Cs3As (Fm-3m) by PBE → formation energy per atom -0.21 eV/atom
Na2MgCo3O8 (C2/m) by r2SCAN+U → formation energy per atom -1.49 eV/atom
double perovskite AgTlCs2Br6 by optB86b-vdW → average volume per atom 34.2 Å³/atom
RuTiGe (P4/nmm, No. 129) by PET-MAD-S 1.6 (machine-learned potential) → single-crystal elastic constant C44 68.13 GPa, VRH Poisson's ratio 0.285, longitudinal sound velocity v_l (polycrystalline) 5.752 km s⁻¹, polycrystalline transverse sound velocity 3.154 km s⁻¹, Debye temperature Θ_D from the average sound velocity 414.2 K